DFT results

[r2SCAN+rVV10] ScPSe₂S₂ (P1̄, no. 2), temperature: 600 K: median free path (heat carriers) = 15 nm, median speed (heat carriers) = 2.2 km/s, median lifetime (heat carriers) = 6.0 ps
[DFT (r2SCAN)] PtSc₆O₁₂ (R3̄, no. 148), temperature: 300 K: median free path (heat carriers) = 36 nm, median speed (heat carriers) = 3.7 km/s, median lifetime (heat carriers) = 6.9 ps
[DFT (r2SCAN)] Ca₂Ag₃RuO₆ (C2/m, no. 12), temperature: 600 K: median free path (heat carriers) = 5.5 nm, median speed (heat carriers) = 2.7 km/s, median lifetime (heat carriers) = 2.0 ps
[r2SCAN+rVV10] BiCrSe3 (P21/m), at 600 K: median free path (heat carriers) = 43 nm, median speed (heat carriers) = 1.8 km/s, median lifetime (heat carriers) = 21 ps
[DFT (r2SCAN)] Tb₃FeGaS₇ (P6₃, no. 173), temperature: 300 K: median free path (heat carriers) = 14 nm, median speed (heat carriers) = 2.1 km/s, median lifetime (heat carriers) = 5.8 ps
[DFT (r2SCAN)] CdIn2GeN4 (I-42m), at 600 K: median free path (heat carriers) = 97 nm, median speed (heat carriers) = 3.1 km/s, median lifetime (heat carriers) = 30 ps
[r2SCAN+rVV10] K₄CdAs₂ (R3̄m, no. 166), temperature: 300 K: median free path (heat carriers) = 19 nm, median speed (heat carriers) = 1.8 km/s, median lifetime (heat carriers) = 10 ps
[r2SCAN+rVV10] CuAlSnSe₄ (I4̄, no. 82), temperature: 300 K: median free path (heat carriers) = 98 nm, median speed (heat carriers) = 2.0 km/s, median lifetime (heat carriers) = 44 ps